Cs2ZrF6 [P-3m1] / SevenNet-0+D3(BJ) (machine-learned potential) / unit cell volume (Z = 1) 180.6 Å³
NiIrO4 [I41md] / r²SCAN+U / unit cell volume (24 atoms) 242.4 Å³ / volume per atom 10.10 Å³
WTe2 [P31m] / r²SCAN+rVV10 / unit cell volume (Z = 3) 236.9 Å³ / volume per atom 26.32 Å³
Ba2Fe3O6(O2) [C2] / r²SCAN+U / unit cell volume (Z = 4) 972.4 Å³ / volume per atom 18.70 Å³
Cs4SrBr6 [R-3c] / r²SCAN+rVV10 / unit cell volume (hexagonal axes) 2790 Å³ / number of atoms in the cell 66
Sc3AlO6 [Pm] / DFT-PBEsol / unit cell volume (10 atoms) 114.6 Å³
Bi12SiO20 [I23] / DFT-r2SCAN / unit cell volume (66 atoms) 1046 Å³ / volume per atom 15.85 Å³
Ge2SiC [P-4m2] / DFT-r2SCAN / unit cell volume 65.59 Å³ / number of formula units Z 1
Zn3TeO4Se2 [P4mm] / r²SCAN+rVV10 / unit cell volume (Z = 1) 171.5 Å³
AgGaSiO5 [C2/c] / DFT-r2SCAN / unit cell volume (64 atoms) 890.2 Å³
Mg2CdZnSe4 [P4/mmm] / SevenNet-0 (machine-learned potential) / unit cell volume 171.8 Å³ / number of formula units Z 1
In3AlSb3P [P3m1] / DFT-PBEsol / unit cell volume 246.8 Å³ / number of formula units Z 1
HfSnO4 [P21/m] / DFT-PBEsol / unit cell volume 244.0 Å³ / number of atoms in the cell 12 / volume per atom 20.34 Å³
Ag3Sb [Pmmn] / MACE-MPA-0 (machine-learned potential) / unit cell volume (Z = 2) 160.6 Å³
sodalite-type Sr4Al6O12S / DFT-PBEsol / unit cell volume 796.0 Å³ / number of formula units Z 2
BiCrO3 [P4mm] / DFT-PBEsol (remark: not the ground state) / unit cell volume (5 atoms) 58.98 Å³